DFT results

the trigonal RhPd2Be3(11-20) surface in P-3m1, No. 164 was studied in r2SCAN, where its electron work function equals 4.80 eV. Within r2SCAN, the (10-10) surface of Pd2In3 in P-3m1 (ending in half a plane of In over PdIn) is found to have an electron work function of 4.32 eV. the monoclinic La6N3SeS2(100) surface in C2/m, No. 12 (top layer La, then NSe) was studied in r2SCAN, where its electron work function equals 2.16 eV. The (010) surface of Au3In2Bi in Cmcm (7.7 Å film) was studied in LDA, where its electron work function equals 4.29 eV. Within PBEsol, the orthorhombic MgScGa(010) surface in Pnma, No. 62 (8.7 Å thick layer) is found to have an electron work function of 3.80 eV. the hexagonal Tm6CoBi2(10-10) surface in P-62m, No. 189 (top layer Tm, then Bi) was studied in r2SCAN+rVV10, where its electron work function equals 3.38 eV. Within RPBE, the tetragonal In5Bi3(100) surface in I4/mcm, No. 140 is found to have an electron work function of 3.93 eV. Within r2SCAN, the orthorhombic Ti3VN4(110) surface in Cmmm, No. 65 (top layer a half-occupied layer of TiV, then 2 N) is found to have an electron work function of 3.35 eV. the orthorhombic NbW5(110) surface in Cmmm, No. 65 (top layer Nb, then W) was studied in r2SCAN, where its electron work function equals 3.63 eV. the rhombohedral Zr3Pt2N2(0001) surface in R-3m, No. 166 was studied in r2SCAN, where its electron work function equals 3.95 eV. Within r2SCAN, the (100) surface of V8WGe in P2/m is found to have an electron work function of 3.82 eV. Within r2SCAN, the tetragonal Ti3Au4(100) surface in I4/mmm, No. 139 (5.0 Å thick layer) (remark: doubtful) is found to have an electron work function of 3.91 eV. The (111) surface of L12 YPd3 in Pm-3m (11.7 Å film) was studied in MS1, where its electron work function equals 4.03 eV. the orthorhombic Mn2Pd5Sn(100) surface in Pbam, No. 55 was studied in r2SCAN+rVV10, where its electron work function equals 4.37 eV. Within SG4, the rhombohedral BaRhZn2(11-20) surface in R3m, No. 160 (6.5 Å thick layer) is found to have an electron work function of 2.93 eV. The (11-20) surface of ThCd2 in P6/mmm (7.5 Å film) was studied in PBEsol, where its electron work function equals 3.99 eV. the full-Heusler Co2FeSi(100) surface (top layer 2 Co, then FeSi) was studied in r2SCAN, where its electron work function equals 4.17 eV. Within r2SCAN, the monoclinic TiIr2(100) surface in C2/m, No. 12 is found to have an electron work function of 4.18 eV. the orthorhombic Ag2HgGeO4(001) surface in Fmm2, No. 42 (top layer a half-occupied layer of Ag, then 2 O) was studied in r2SCAN, where its electron work function equals 4.38 eV. the monoclinic V10Mn(100) surface in C2/m, No. 12 (20.6 Å thick layer) was studied in LDA, where its electron work function equals 4.18 eV. The (0001) face of sudburyite (palladium antimonide) in P63/mmc, No. 194 (top layer a half-occupied layer of Sb, then Pd) was studied in r2SCAN, where its electron work function equals 4.84 eV. Within r2SCAN, the (101) face of tetragonal distrontium iridium tetroxide (Sr2IrO4) in I4/mmm, No. 139 (top layer a half-occupied layer of O, then Sr) is found to have an electron work function of 2.61 eV. Within optPBE-vdW, the tetragonal ScHfRhZn(110) surface in P4mm, No. 99 (6.9 Å thick layer) is found to have an electron work function of 4.06 eV. Within r2SCAN, the (0001) surface of ThCoGa in P-62m (ending in Th3Co over Co2Ga3) is found to have an electron work function of 3.28 eV. Within r2SCAN+rVV10, the (10-110) surface of NbS2 in R-3m (ending in half a plane of S over Nb) is found to have an electron work function of 5.34 eV. the tetragonal Fe2Pd3Au(100) surface in P4/mmm, No. 123 (top layer Fe2Au, then 3 Pd) was studied in r2SCAN, where its electron work function equals 4.38 eV. Within r2SCAN, the orthorhombic BaSr2Ga4(011) surface in Immm, No. 71 (top layer Sr, then Ga) is found to have an electron work function of 2.78 eV. the orthorhombic YHf2Sn(110) surface in Cmcm, No. 63 (top layer Y, then Sn) was studied in r2SCAN, where its electron work function equals 3.14 eV. The (100) surface of La4YSn3 in I4/mcm (12.4 Å film) was studied in r2SCAN+SOC, where its electron work function equals 3.14 eV. Within LDA, the hexagonal WMo2CrN4(11-20) surface in P-6m2, No. 187 (7.0 Å thick layer) is found to have an electron work function of 4.40 eV. the tetragonal TiTa2(301) surface in P42/mnm, No. 136 was studied in r2SCAN, where its electron work function equals 3.75 eV. the hexagonal TmPtAs(11-22) surface in P-6m2, No. 187 was studied in r2SCAN, where its electron work function equals 4.10 eV.